DFT results

Ti3InO in Cmcm by r²SCAN → volume of the unit cell (Z = 4) 298.7 Å³
SO2 in Imm2 by HSE06+D3 → volume of the unit cell 115.3 Å³, number of atoms in the cell 6
CaAl4O7 in C2/c by MACE-MPA-0 (a learned potential that was trained on PBE), at its own relaxed structure and not DFT's → volume of the unit cell 615.8 Å³, number of formula units Z 4
AgRhS2 in R3m by r²SCAN+rVV10 → volume of the unit cell (hexagonal axes, 12 atoms) 214.8 Å³
NaCu3Se2 in R-3m by PET-OMat-S (machine-learned potential) → volume of the unit cell (hexagonal axes) 330.0 Å³, number of formula units Z 3
TaNb2HfO8 in Pmmm by PBEsol → volume of the unit cell (Z = 1) 142.5 Å³
C13H20BNO2 in P-1 by r²SCAN+rVV10 → volume of the unit cell 592.0 Å³, number of formula units Z 2
Na2Pb2Cl3I3 in P-4m2 by LDA → volume of the unit cell 384.5 Å³, number of formula units Z 1
LaBi2CuO4Br2 in I-4m2 by HSE06 → volume of the unit cell 388.6 Å³, number of atoms in the cell 20
C15 CaIr2 by PBEsol → volume of the unit cell 420.3 Å³, number of formula units Z 8
BaSrCa2Zn in P4/mmm by r²SCAN → volume of the unit cell 226.8 Å³, number of atoms in the cell 5
NbOBr2 in P-1 by r²SCAN+D4 → volume of the unit cell 186.2 Å³, number of atoms in the cell 8, volume per atom 23.27 Å³
BaMg2P2O8 in P-3 by rSCAN → volume of the unit cell (13 atoms) 196.9 Å³
CdAg6Cl8 in Fm-3m by GFN1-xTB (tight binding) → volume of the unit cell 1348 Å³, number of formula units Z 4, volume per atom 22.46 Å³
MoTiAl2 in P4/mmm by SevenNet-l3i5 (machine-learned potential) → volume of the unit cell (Z = 1) 61.87 Å³, volume per atom 15.47 Å³
Rb3Sc2AlSb3H3 in R3 by PBEsol → volume of the unit cell (hexagonal axes) 1040 Å³, number of formula units Z 3, volume per atom 28.89 Å³
Mg2TiGa in P4/mmm by r²SCAN → volume of the unit cell (4 atoms) 71.14 Å³
Mg3BePo4 in P-43m by HSEsol → volume of the unit cell 262.9 Å³, number of atoms in the cell 8, volume per atom 32.86 Å³
LiCdInSe3 in Cm by PBEsol → volume of the unit cell (Z = 2) 317.9 Å³, volume per atom 26.49 Å³
VPt4SSe9 in P3m1 by r²SCAN+rVV10 → volume of the unit cell 313.4 Å³, number of atoms in the cell 15, volume per atom 20.89 Å³
ScBrI2 in C2/m by rVV10 → volume of the unit cell 561.8 Å³, number of formula units Z 4
Bi2Te2S in C2/m by HSE06+D3(BJ) → volume of the unit cell (Z = 2) 294.6 Å³
IrPtGa3 in Pnc2 by r²SCAN → volume of the unit cell 629.2 Å³, number of atoms in the cell 40, volume per atom 15.73 Å³
MnPb3S2Te2 in R-3m by r²SCAN → volume of the unit cell (hexagonal axes, 24 atoms) 670.8 Å³, volume per atom 27.95 Å³